First-principles data

Formula & Symmetry & Case & Functional & Remark & Result \\
\hline
RuAsP & P2/m, #10 & 600 K & r2SCAN & - & lattice thermal conductivity within one 100 nm grain (a) 8.8 W/(m K); lattice thermal conductivity within one 100 nm grain (b) 9.9 W/(m K); lattice thermal conductivity within one 100 nm grain (c) 9.2 W/(m K) \\
Sr$_{3}$In & P6$_{3}$/m, #176 & - & r2SCAN & - & net magnetic moment 0.00 μB/atom \\
Lu$_{3}$O & P6$_{3}$/mcm, #193 & lattice parameters set to Sc$_{3}$O values & HSE06 & - & calculated band gap 0.00 eV \\
Na4Bi3MnSe8 & R-3m & - & r2SCAN+rVV10 & - & plasma frequency 0.82 eV; rms Fermi velocity 1.68 ×10⁵ m/s; resistivity times mean free path 153 ×10⁻¹⁶ Ω m²; lowest plasma frequency 0.62 eV; highest plasma frequency 0.90 eV; resistivity times mean free path along best axis 132 ×10⁻¹⁶ Ω m² \\
ZrTi$_{3}$SSe$_{7}$ & Cm, #8 & - & r2SCAN+rVV10 & - & mean distance from the Ti site to its 6 nearest neighbours 2.552 Å \\
YLuAl2O6 & P-3m1 & - & HSE06 & - & formation energy -3.42 eV/atom \\
chalcopyrite zinc silicon diarsenide & - & native As interstitial & r2SCAN with HSE06 band edges & - & transition level above valence band (+1/0) 0.77 eV; transition level below conduction band (+1/0) 1.00 eV; transition level above valence band (0/-1) 1.06 eV; transition level below conduction band (0/-1) 0.71 eV \\
alpha-trilithium hexahydroaluminate & - & 300 K & r2SCAN & - & frequency below which heat is carried (50%) 104 cm-1; frequency below which heat is carried (90%) 181 cm-1 \\
ZrTaSi & I4/mmm, #139 & - & HSE06 & without LO-TO splitting & highest zone-center phonon frequency 356 cm-1 \\
Na3Ca3GaP4 & P63mc & - & r2SCAN & - & mean longitudinal polar phonon 35 meV \\
PtGe$_{3}$S$_{4}$Se$_{2}$Te$_{2}$ & P1, #1 & - & PET-OMat-S+D3(BJ) (machine-learned potential) & - & lowest optical phonon at the zone centre (negative if imaginary) 62.05 cm⁻¹ \\
Au(110) on a SrV$_{2}$O$_{6}$(001) substrate & - & - & r2SCAN+rVV10 with HSE06 band edges & this method failed a lab check: a barrier's change between two metals on one substrate & electron barrier 0.605 eV; hole barrier 3.60 eV \\